With r²SCAN, we obtain for Nb6Ba3Si4O26 in P-62m an average Bader volume of Ba of 23.0 Å3, an average Bader volume of Nb of 8.9 Å3, an average Bader volume of Si of 2.8 Å3 and an average Bader volume of O of 15.3 Å3.

With r2SCAN+rVV10, we obtain for C75B25 glass (3.028 g/cm3) (remark: a learned potential made the glass; the glass is under strong stress) a constant-volume specific heat (harmonic approximation, 500 K) of 1.33 J g⁻¹ K⁻¹ and a constant-volume specific heat (harmonic approximation, 600 K) of 1.51 J g⁻¹ K⁻¹.

Calculations on O vacancy in Ba4Ga2O7 in P21/c (site 4e at 0.01 0.66 0.18, in the growth that favours it most) with r2SCAN with HSE06 band edges (remark: further charges may be stable) yield a defect formation energy at mid-gap of -0.25 eV.

With r2SCAN with spin–orbit coupling, we obtain for conduction electrons in Ca5Si2N6 in C2/c a maximum PF/τ at 300 K with a Seebeck coefficient of at least 100 μV/K in magnitude of 3.3 ×10¹⁰ W/(m K² s).